formula; symmetry; theory; result
HfTaNbC₃; P3̄m1, trigonal; HSE06; calculated band gap Eg 0.00 eV
K₃TlP₂O₇; C222₁, orthorhombic; r2SCAN; "3p-projected electron count per P site in the occupied bands 1.1; occupied P 3p band center relative to the valence band maximum -5.06 eV; 2p-projected electron count per O site in the occupied bands 5.1; occupied O 2p band center relative to the valence band maximum -2.73 eV"